Calculated properties

Ag1 Ga1 Ge1 O4 (#82) (at T = 600 K) was studied in r2SCAN, where its κL along a equals 1.4 W/(m K), its b-axis lattice thermal conductivity equals 1.4 W/(m K) and its phonon thermal conductivity parallel to c equals 1.1 W/(m K). CaNiP2O7 (P-1) (at 300 K) was studied in r2SCAN+U, where its lattice thermal conductivity κL equals 3.5 W/(m K), its κ_lat without phonon-isotope scattering equals 3.5 W/(m K), its lattice thermal conductivity at a grain size of 100 nm equals 2.7 W/(m K), its phonon thermal diffusivity equals 1.5 mm²/s, its constant-volume heat capacity equals 2.42 MJ/(m³ K) and its heat-capacity-weighted phonon–phonon linewidth in per cent of frequency equals 2.1. the scandium tungsten nitride ScWN₃ (#11) (at T = 300 K) was studied in r2SCAN, where its κL along a equals 9.4 W/(m K), its b-axis lattice thermal conductivity equals 19 W/(m K) and its phonon thermal conductivity parallel to c equals 7.0 W/(m K). the copper iron rhodium sulfide CuFe₂Rh₃S₈ (#160) (at T = 600 K) was studied in r2SCAN, where its κL along a equals 5.0 W/(m K), its b-axis lattice thermal conductivity equals 5.0 W/(m K) and its phonon thermal conductivity parallel to c equals 3.5 W/(m K).